trigonal RhLiRb2Cl6 [#164] by r2SCAN+rVV10 -> absolute value of eQV_zz/h at the chlorine nucleus 36.2 MHz, highest NQR transition frequency for Cl 18.1 MHz
monoclinic Zn2Y6S [#14] by r2SCAN -> absolute value of eQV_zz/h at the sulfur nucleus 1.59 MHz, highest NQR transition frequency for S 0.844 MHz
trigonal AlYbLiCl6 [#163] by r2SCAN -> absolute value of eQV_zz/h at the chlorine nucleus 21.7 MHz, highest NQR transition frequency for Cl 11.4 MHz
Ba2MgIrO6 [Fm-3m] by r2SCAN -> absolute value of eQV_zz/h at the magnesium nucleus 0.654 MHz, highest NQR transition frequency for Mg 0.196 MHz, electric field gradient Vzz at O 8.40 ×10²¹ V/m², (Vxx − Vyy)/Vzz at the O site 0.00, absolute value of eQV_zz/h at the oxygen nucleus 5.20 MHz, highest NQR transition frequency for O 1.56 MHz
rhombohedral ZnAu2Sr [#166] by r2SCAN -> absolute value of eQV_zz/h at the zinc nucleus 20.1 MHz, highest NQR transition frequency for Zn 6.02 MHz
monoclinic Cu2Pt8Sb [#12] by r2SCAN -> absolute value of eQV_zz/h at the antimony nucleus 97.4 MHz, highest NQR transition frequency for Sb 27.9 MHz
U2ScB6C3 [P6/mmm] by r2SCAN -> absolute value of eQV_zz/h at the boron nucleus 1.01 MHz, highest NQR transition frequency for B 0.551 MHz, electric field gradient Vzz at C -2.23 ×10²¹ V/m², (Vxx − Vyy)/Vzz at the C site 0.78
NH4BPO4F [P213] by r2SCAN -> absolute value of eQV_zz/h at the boron nucleus 0.143 MHz, highest NQR transition frequency for B 0.071 MHz, electric field gradient Vzz at P -3.43 ×10²¹ V/m², (Vxx − Vyy)/Vzz at the P site 0.00, electric field gradient Vzz at F 14.7 ×10²¹ V/m², (Vxx − Vyy)/Vzz at the F site 0.00
monoclinic MoEu2KO6 [#12] by r2SCAN -> absolute value of eQV_zz/h at the molybdenum nucleus 7.22 MHz, highest NQR transition frequency for Mo 2.16 MHz
MnRh3In2 [P-3m1] by r2SCAN -> absolute value of eQV_zz/h at the indium nucleus 14.8 MHz, highest NQR transition frequency for In 2.46 MHz
Sc6SbAs2Te3 [C2/m] by r2SCAN -> absolute value of eQV_zz/h at the arsenic nucleus 7.94 MHz, highest NQR transition frequency for As 3.98 MHz
rhombohedral InBiNa2Cl6 [#146] by r2SCAN+rVV10 -> absolute value of eQV_zz/h at the indium nucleus 28.4 MHz, highest NQR transition frequency for In 4.73 MHz
orthorhombic TiNaK2F6 [#71] by r2SCAN+U -> absolute value of eQV_zz/h at the sodium nucleus 0.190 MHz, highest NQR transition frequency for Na 0.096 MHz, electric field gradient Vzz at Ti 8.91 ×10²¹ V/m², (Vxx − Vyy)/Vzz at the Ti site 0.17, absolute value of eQV_zz/h at the titanium nucleus 53.2 MHz, highest NQR transition frequency for Ti 11.4 MHz
orthorhombic Pd4ZrSc2Si4 [#71] by r2SCAN -> absolute value of eQV_zz/h at the zirconium nucleus 12.0 MHz, highest NQR transition frequency for Zr 3.48 MHz, electric field gradient Vzz at Pd -3.91 ×10²¹ V/m², (Vxx − Vyy)/Vzz at the Pd site 0.26, absolute value of eQV_zz/h at the palladium nucleus 62.5 MHz, highest NQR transition frequency for Pd 18.5 MHz
orthorhombic ZrHf2Se [#63] by r2SCAN -> absolute value of eQV_zz/h at the zirconium nucleus 45.4 MHz, highest NQR transition frequency for Zr 13.5 MHz, electric field gradient Vzz at Se -3.94 ×10²¹ V/m², (Vxx − Vyy)/Vzz at the Se site 0.64
monoclinic YSeO4Cl [#12] by r2SCAN -> absolute value of eQV_zz/h at the chlorine nucleus 9.08 MHz, highest NQR transition frequency for Cl 4.82 MHz
Y4Ni2InGe4 [C2/m] by r2SCAN -> absolute value of eQV_zz/h at the indium nucleus 158 MHz, highest NQR transition frequency for In 25.9 MHz
tetragonal AuCuCaP [#129] by r2SCAN -> absolute value of eQV_zz/h at the copper nucleus 7.75 MHz, highest NQR transition frequency for Cu 3.88 MHz, electric field gradient Vzz at P -0.81 ×10²¹ V/m², (Vxx − Vyy)/Vzz at the P site 0.00
monoclinic CuZnSe2O6 [#14] by r2SCAN+U -> absolute value of eQV_zz/h at the zinc nucleus 30.9 MHz, highest NQR transition frequency for Zn 8.81 MHz, electric field gradient Vzz at Se -37.2 ×10²¹ V/m², (Vxx − Vyy)/Vzz at the Se site 0.08
orthorhombic Ag2SbAsS4 [#74] by r2SCAN -> absolute value of eQV_zz/h at the arsenic nucleus 2.36 MHz, highest NQR transition frequency for As 1.32 MHz
tetragonal InCu2Bi2O4Te2 [#139] by r2SCAN+rVV10 -> absolute value of eQV_zz/h at the copper nucleus 2.74 MHz, highest NQR transition frequency for Cu 1.37 MHz, electric field gradient Vzz at In -0.06 ×10²¹ V/m², (Vxx − Vyy)/Vzz at the In site 0.00, absolute value of eQV_zz/h at the indium nucleus 1.08 MHz, highest NQR transition frequency for In 0.180 MHz
Cs3K3Te4Se2 [P-62m] by r2SCAN+rVV10 -> absolute value of eQV_zz/h at the potassium nucleus 0.635 MHz, highest NQR transition frequency for K 0.320 MHz, electric field gradient Vzz at Te 87.6 ×10²¹ V/m², (Vxx − Vyy)/Vzz at the Te site 0.00, electric field gradient Vzz at Se 60.7 ×10²¹ V/m², (Vxx − Vyy)/Vzz at the Se site 0.00
La2Pd2Al [Immm] by r2SCAN -> absolute value of eQV_zz/h at the palladium nucleus 252 MHz, highest NQR transition frequency for Pd 75.2 MHz, electric field gradient Vzz at Al -0.73 ×10²¹ V/m², (Vxx − Vyy)/Vzz at the Al site 0.98, absolute value of eQV_zz/h at the aluminum nucleus 2.59 MHz, highest NQR transition frequency for Al 0.688 MHz
tetragonal Au2SrGe2 [#139] by r2SCAN -> absolute value of eQV_zz/h at the germanium nucleus 17.4 MHz, highest NQR transition frequency for Ge 2.90 MHz
orthorhombic BiYbSr2Li3Sb2 [#38] by r2SCAN+rVV10 -> absolute value of eQV_zz/h at the bismuth nucleus 44.0 MHz, highest NQR transition frequency for Bi 6.82 MHz, electric field gradient Vzz at Sb -4.89 ×10²¹ V/m², (Vxx − Vyy)/Vzz at the Sb site 0.23, absolute value of eQV_zz/h at the antimony nucleus 64.2 MHz, highest NQR transition frequency for Sb 19.1 MHz
monoclinic ScSbSe3 [#11] by r2SCAN+rVV10 -> absolute value of eQV_zz/h at the antimony nucleus 112 MHz, highest NQR transition frequency for Sb 33.7 MHz
tetragonal ZnRh3Ca2As4 [#115] by r2SCAN -> absolute value of eQV_zz/h at the zinc nucleus 0.822 MHz, highest NQR transition frequency for Zn 0.247 MHz
monoclinic Eu2ZnB2O6 [#12] by r2SCAN -> absolute value of eQV_zz/h at the zinc nucleus 19.3 MHz, highest NQR transition frequency for Zn 5.70 MHz, electric field gradient Vzz at B 2.62 ×10²¹ V/m², (Vxx − Vyy)/Vzz at the B site 0.10, absolute value of eQV_zz/h at the boron nucleus 2.57 MHz, highest NQR transition frequency for B 1.29 MHz
tetragonal Pd6CrV [#123] by r2SCAN -> absolute value of eQV_zz/h at the chromium nucleus 3.51 MHz, highest NQR transition frequency for Cr 1.76 MHz
monoclinic AlPdLa4 [#11] by r2SCAN -> absolute value of eQV_zz/h at the aluminum nucleus 2.32 MHz, highest NQR transition frequency for Al 0.625 MHz
orthorhombic MnMg14LiO16 [#47] by r2SCAN+U -> absolute value of eQV_zz/h at the manganese nucleus 28.1 MHz, highest NQR transition frequency for Mn 8.26 MHz
monoclinic GaIn2Y8 [#12] by r2SCAN -> absolute value of eQV_zz/h at the gallium nucleus 9.83 MHz, highest NQR transition frequency for Ga 4.92 MHz